Simulation summary

Crystal  Symmetry  Functional  r²SCAN energy gap with spin-orbit interaction [eV]
LaSb$_3$Te$_6$  P2$_1$/m, #11  r2SCAN with spin–orbit coupling  0.45